Formula & Space group & System & Method & Result \\
\hline
BaCuSeTe2Y & Cmcm & absolute temperature 300 K & r2SCAN+rVV10 & cubic anharmonic force as a percentage of the harmonic force at classical thermal displacements 21; Γ_4ph as a percentage of Γ_total for heat-carrying phonons 11; percentage contribution of tunneling to thermal conductivity 9 \\
BO3Rh & R-3c & absolute temperature 600 K & r2SCAN & cubic anharmonic force as a percentage of the harmonic force at classical thermal displacements 17; Γ_4ph as a percentage of Γ_total for heat-carrying phonons 7; percentage contribution of tunneling to thermal conductivity 2 \\
Ba2InS5Y & Cmc21 & absolute temperature 300 K & r2SCAN+rVV10 & cubic anharmonic force as a percentage of the harmonic force at classical thermal displacements 20; Γ_4ph as a percentage of Γ_total for heat-carrying phonons 6; percentage contribution of tunneling to thermal conductivity 6 \\
tristrontium aluminate (Sr3Al2O6) & I4/mmm & absolute temperature 300 K & r2SCAN & cubic anharmonic force as a percentage of the harmonic force at classical thermal displacements 13; Γ_4ph as a percentage of Γ_total for heat-carrying phonons 4; percentage contribution of tunneling to thermal conductivity 5 \\
AsBiSr2Zn & Cmc21 & absolute temperature 300 K & r2SCAN+rVV10 & cubic anharmonic force as a percentage of the harmonic force at classical thermal displacements 20; Γ_4ph as a percentage of Γ_total for heat-carrying phonons 8; percentage contribution of tunneling to thermal conductivity 6 \\
AlAsSeSi & P3m1 & absolute temperature 600 K & r2SCAN+rVV10 & cubic anharmonic force as a percentage of the harmonic force at classical thermal displacements 23; Γ_4ph as a percentage of Γ_total for heat-carrying phonons 17; percentage contribution of tunneling to thermal conductivity 0.00 \\
tungsten ditelluride (WTe2) & Pmn21 & absolute temperature 600 K & r2SCAN+rVV10 & cubic anharmonic force as a percentage of the harmonic force at classical thermal displacements 21; Γ_4ph as a percentage of Γ_total for heat-carrying phonons 4; percentage contribution of tunneling to thermal conductivity 1 \\
yttrium thiophosphate (YPS4) & I41/acd & absolute temperature 600 K & r2SCAN & cubic anharmonic force as a percentage of the harmonic force at classical thermal displacements 23; Γ_4ph as a percentage of Γ_total for heat-carrying phonons 10; percentage contribution of tunneling to thermal conductivity 37 \\
Na4Ga3Ge3O12Br & P-43n & at 300 K & r2SCAN & cubic anharmonic force as a percentage of the harmonic force at classical thermal displacements 17; Γ_4ph as a percentage of Γ_total for heat-carrying phonons 14; percentage contribution of tunneling to thermal conductivity 13 \\
Mn(SeO3)2 & P21/c & at 300 K & r2SCAN+U & cubic anharmonic force as a percentage of the harmonic force at classical thermal displacements 14; Γ_4ph as a percentage of Γ_total for heat-carrying phonons 6; percentage contribution of tunneling to thermal conductivity 2 \\
FO2W & C2/c & absolute temperature 300 K & r2SCAN+U & cubic anharmonic force as a percentage of the harmonic force at classical thermal displacements 16; Γ_4ph as a percentage of Γ_total for heat-carrying phonons 13; percentage contribution of tunneling to thermal conductivity 4 \\
samarium vanadate (SmVO4) & I41/amd & absolute temperature 600 K & r2SCAN & cubic anharmonic force as a percentage of the harmonic force at classical thermal displacements 19; Γ_4ph as a percentage of Γ_total for heat-carrying phonons 13; percentage contribution of tunneling to thermal conductivity 10 \\
NdS6Y3 & P21/m & absolute temperature 300 K & r2SCAN & cubic anharmonic force as a percentage of the harmonic force at classical thermal displacements 17; Γ_4ph as a percentage of Γ_total for heat-carrying phonons 4; percentage contribution of tunneling to thermal conductivity 7 \\
D019 Ir3Mo & - & absolute temperature 300 K & r2SCAN & cubic anharmonic force as a percentage of the harmonic force at classical thermal displacements 13; Γ_4ph as a percentage of Γ_total for heat-carrying phonons 13; percentage contribution of tunneling to thermal conductivity 1 \\
β-ytterbium disilicate & - & absolute temperature 600 K & r2SCAN & cubic anharmonic force as a percentage of the harmonic force at classical thermal displacements 19; Γ_4ph as a percentage of Γ_total for heat-carrying phonons 21; percentage contribution of tunneling to thermal conductivity 11 \\
MnMo2O8 & P-1 & absolute temperature 600 K & r2SCAN+U+rVV10 & cubic anharmonic force as a percentage of the harmonic force at classical thermal displacements 20; Γ_4ph as a percentage of Γ_total for heat-carrying phonons 15; percentage contribution of tunneling to thermal conductivity 9 \\
alpha-quartz beryllium fluoride & - & absolute temperature 300 K & r2SCAN & cubic anharmonic force as a percentage of the harmonic force at classical thermal displacements 17 \\
C40 NbSi2 & P6222 & at 600 K & r2SCAN & cubic anharmonic force as a percentage of the harmonic force at classical thermal displacements 19; Γ_4ph as a percentage of Γ_total for heat-carrying phonons 10; percentage contribution of tunneling to thermal conductivity 2 \\
ZnGaON & Pca21 & at 600 K & r2SCAN & cubic anharmonic force as a percentage of the harmonic force at classical thermal displacements 24; Γ_4ph as a percentage of Γ_total for heat-carrying phonons 13; percentage contribution of tunneling to thermal conductivity 2 \\
La3O6V & Cmc21 & absolute temperature 300 K & r2SCAN+U & cubic anharmonic force as a percentage of the harmonic force at classical thermal displacements 17; Γ_4ph as a percentage of Γ_total for heat-carrying phonons 7; percentage contribution of tunneling to thermal conductivity 15 \\
As2InO8Y & I-4m2 & absolute temperature 600 K & r2SCAN & cubic anharmonic force as a percentage of the harmonic force at classical thermal displacements 20; Γ_4ph as a percentage of Γ_total for heat-carrying phonons 14; percentage contribution of tunneling to thermal conductivity 21 \\
Rb5LiNiSi2O8 & C2/c & at 300 K & r2SCAN+U & cubic anharmonic force as a percentage of the harmonic force at classical thermal displacements 18; Γ_4ph as a percentage of Γ_total for heat-carrying phonons 21; percentage contribution of tunneling to thermal conductivity 42 \\
BaSr4Te5 & I4/mmm & at 600 K & r2SCAN+rVV10 & cubic anharmonic force as a percentage of the harmonic force at classical thermal displacements 28; Γ_4ph as a percentage of Γ_total for heat-carrying phonons 23; percentage contribution of tunneling to thermal conductivity 7 \\
chromium nitride (CrN) & P63/mmc & absolute temperature 300 K & r2SCAN & cubic anharmonic force as a percentage of the harmonic force at classical thermal displacements 12; Γ_4ph as a percentage of Γ_total for heat-carrying phonons 5; percentage contribution of tunneling to thermal conductivity 0.00 \\